formula; symmetry; system; functional; remark; energy relative to the ordered Imm2 structure [meV per atom]
tetragonal BaO6SrZr2; P4/mmm; P4/mmm order with 67% unlike pairs; r2SCAN+rVV10; doubtful: it includes the strain energy of another functional's geometry; 12.54